Hg1 Se1 Te2 Zn2 in C222, No. 21
functional: PBEsol
formation enthalpy: -0.25 eV/atom

B6 V2 W1 in P6/mmm, No. 191
functional: WC
formation enthalpy: -0.56 eV/atom